Calculated properties

HSE gives orthorhombic BaGdAgS3 (Cmcm) a theoretical direct gap E_g^dir of 2.81 eV.

r²SCAN predicts that SrCa2PdPt8 (R-3m) has a plasma frequency of 3.41 eV, a Fermi velocity v_F (rms) of 3.81 ×10⁵ m/s, a bulk resistivity × electron mean free path of 18.4 ×10⁻¹⁶ Ω m², an ω_p,min of 2.27 eV, an ω_p,max of 3.85 eV and a best-axis ρλ of 14.9 ×10⁻¹⁶ Ω m².

r2SCAN shifted to the HSE06 gap predicts that orthorhombic Ba2Sb2O7 (Imma) has an absorption threshold for vertical transitions at α = 1 μm⁻¹ of 3.68 eV, a theoretical absorption onset relative to the band gap of 0.82 eV, an absorption threshold for vertical transitions at α = 10 μm⁻¹ of 4.60 eV, an absorption coefficient at 589 nm from direct transitions of 0.00 per μm and an ideal PCE at 0.5 μm absorber thickness (direct transitions only) of 0.6 %.

HSE predicts that orthorhombic NdClF2 (Cmcm) (remark: 4f levels left out) has a theoretical band gap of 6.6 eV.

r2SCAN+rVV10 predicts that monoclinic CsKNbSe2S (C2/m) has a nearest-neighbour Nb–S distance of 2.37 Å, a nearest-neighbour Nb–Se distance of 2.40 Å, a nearest-neighbour K–Se distance of 3.28 Å and a nearest-neighbour Cs–Se distance of 3.60 Å.

BLYP gives tetragonal SrCa3Zn2 (P4mm) a lowest zone-centre optic mode frequency (negative when imaginary) of 53.91 cm-1.

r²SCAN gives the (211) surface of maldonite (Au2Bi) a vacuum work function of 4.4 eV.

r²SCAN gives As in place of Si at the interface of NiSi2(110) on Si(110) (0.8×10¹⁴ per cm²) (remark: a nearly equal site gives another shift; an idealized interface; this method failed its lab check) an energy of segregation from the silicon interior to the interface of -0.50 eV, a bulk-to-interface segregation energy ΔE_seg (NiSi2 bulk reference) of -0.85 eV and a change in n-type Schottky barrier height (doped − undoped) of -0.14 eV.

r²SCAN gives trigonal Zn5SeS4 (P3m1) an energy above hull (E_hull) of 11 meV/atom, a cohesive energy of 3.12 eV/atom and a ρ of 4.39 g/cc.

r2SCAN+U gives CuZrTiO5 (P212121) an energy above hull (E_hull) of 24 meV/atom and a ρ of 5.29 g/cc.

optB86b-vdW gives CaPdAl2Ge (I4mm) (remark: doubtful: it includes the strain energy of another functional's geometry) a formation energy of -0.7 eV/atom.

r²SCAN predicts that monoclinic BaZnTi2O6 (C2/c) has a 5p-projected electron count per Ba site in the occupied bands of 5.9, a mean energy of the filled barium 5p states measured from the valence band edge of -10.25 eV, a 3d-projected electron count per Zn site in the occupied bands of 9.9, a mean energy of the filled zinc 3d states measured from the valence band edge of -4.22 eV, a 3d-projected electron count per Ti site in the occupied bands of 2.0 and a mean energy of the filled titanium 3d states measured from the valence band edge of -2.74 eV.

r²SCAN gives a tetragonal BeSiP2(110) slab (I-42d) (BeSiP2-terminated, with BeSiP2 beneath, from the bulk band edges) an E_vac − E_VBM of 5.8 eV.

r2SCAN+rVV10 with HSE06 band edges predicts that F incorporated on the Se sublattice in tetragonal SiSe2 (I4/mcm) has a zero-phonon line energy E_ZPL for capture of a hole by the defect with charge -1 of 1.75 eV, a Franck-Condon shift d_FC for capture of a hole by a center of charge -1 of 0.78 eV, an average phonon energy for hole capture in charge state -1 of 29 meV, a classical barrier for nonradiative hole capture in charge state -1 of 0.31 eV, an E_em (radiative h⁺ capture, initial charge -1) of 0.98 eV and a free-to-bound emission linewidth at 300 K (hole capture in charge state -1) of 0.50 eV.

HSE06 + SOC gives monoclinic BiSb3Te3S3 (Cm) a 300 K conductivity-to-relaxation-time ratio (undoped) of 0.0029 ×10¹⁸ per Ω m s, a 600 K conductivity-to-relaxation-time ratio (undoped) of 0.11 ×10¹⁸ per Ω m s and a 900 K conductivity-to-relaxation-time ratio (undoped) of 0.52 ×10¹⁸ per Ω m s.

r²SCAN gives full-Heusler Fe2TaAl a shear modulus of 162 GPa and a modulus of elasticity of 397 GPa.

r2SCAN+rVV10 gives trigonal GaSiTe3 (P-31m) an energy above hull (E_hull) of 51 meV/atom, a cohesive energy of 3.26 eV/atom, a ρ of 5.47 g/cc and a ΔH_f (incl. SOC) of -0.182 eV/atom.

r²SCAN predicts that the 121Sb Mössbauer spectrum of CoSbS (Pca21) has a Sb isomer shift δ (vs. InSb) of -0.63 mm/s, an eQV_zz(Sb) of -16.17 mm/s, a main component V_zz of the EFG tensor at Sb of 36.9 ×10²¹ V/m² and an asymmetry parameter of the electric field gradient at Sb of 0.06.

r²SCAN predicts that orthorhombic YPdPtAu (Pmmm) has a C11 of 213 GPa, a C12 of 126 GPa, a C13 of 124 GPa, a C22 of 205 GPa, a C23 of 119 GPa and a C33 of 208 GPa.

r²SCAN gives orthorhombic LaCuZn (Pmma) a formation energy of -0.3 eV/atom.

r²SCAN gives monoclinic Ca2HfTaAs4 (P2/m) a real part of the dielectric function at 633 nm of 3.9 and an imaginary part of the relative permittivity at 633 nm of 9.2.

r²SCAN predicts that MgAgAs-type HfNiSn has a Fröhlich coupling constant α for electrons of 0.198, a stabilisation energy of the electron polaron of 6.1 meV, an effective mass of the electron polaron of 0.58 m0, a hole Fröhlich coupling constant of 0.239, a binding energy E_pol of a hole polaron of 7.4 meV and an average LO phonon energy of 31 meV.

r²SCAN predicts that trigonal Y2MgAg3 (P-3m1) has a width of the hyperbolic frequency range of 0.00 eV and an average interband dielectric loss factor ε″ over the 800–2500 nm band of 29.

r2SCAN+rVV10 gives monoclinic K2Ce2NpS6 (C2/m) an energy above hull (E_hull) of 43 meV/atom, a cohesive energy of 5.12 eV/atom, a ρ of 4.01 g/cc and a ΔH_f (incl. SOC) of -2.036 eV/atom.